First-principles data

Within MACE-MPA-0 (machine-learned potential), orthorhombic Pb2MgSe3 in Immm ((001)-plane biaxial strain: +3%) is found to have a volume of 28.2 Å³/atom.
HfNi3Si4 in Pm (-1.5% biaxial strain in the (010) plane) was studied in r2SCAN-L, where its volume equals 13.5 Å³/atom.
Within r2SCAN, orthorhombic Sc5Bi in Cmmm is found to have a volume of 24.4 Å³/atom.
Ge3Si2C in I-4m2 (at 10 GPa) was studied in PBEsol, where its volume equals 16.4 Å³/atom.
Within r2SCAN+rVV10, Ag2NCl3 in C2/m is found to have a volume of 22.6 Å³/atom.
Ba2Pt4CuAs3 in P-4m2 was studied in r2SCAN, where its volume equals 20.6 Å³/atom.
Co(OH)2 in C2/m was studied in r2SCAN+U+rVV10, where its volume equals 7.9 Å³/atom.
HfAgAu6 in C2/m was studied in r2SCAN, where its volume equals 17.8 Å³/atom.